Computed values

At the HSE06 level, Sr3GeBr2 (space group Immm, orthorhombic) shows a cell volume V (Z = 2) of 415.4 Å³. At the r2SCAN level, RhAuBi2 (space group P-3m1, trigonal) shows a cell volume V (Z = 1) of 93.80 Å³. At the PBE+U level, Na2Re2NiO7 (space group Cmcm, orthorhombic) shows a cell volume V of 608.6 Å³ and a number of formula units Z of 4. At the r2SCAN level, tetragonal hafnium tetrafluoride shows a cell volume V (Z = 8) of 475.2 Å³.